NbFeSb [F-43m]; HSEsol; theoretical minimum direct band gap: 2.19 eV; calculated density: 9.03 g/cc; energy above the convex hull of competing phases: 191 meV per atom